First-principles data

ErMgTl [P-62m] by Meep, on r²SCAN -> WGP ER (λ = 365 nm) 27.2 dB, optical transmission through the wire-grid polarizer (WGP) at 365 nm 68 %
Ni2WTe2 [Pnma] by Meep, on r²SCAN -> WGP ER (λ = 365 nm) 29.3 dB, optical transmission through the wire-grid polarizer (WGP) at 365 nm 65 %
KB$_6$ [Pm-3m] by Meep, on r²SCAN -> WGP ER (λ = 365 nm) 8.6 dB, optical transmission through the wire-grid polarizer (WGP) at 365 nm 77 %
Ni$_5$O$_6$ [C2/m] by Meep, on r²SCAN with the gap of HSE06 -> WGP ER (λ = 365 nm) 17.2 dB, optical transmission through the wire-grid polarizer (WGP) at 365 nm 73 %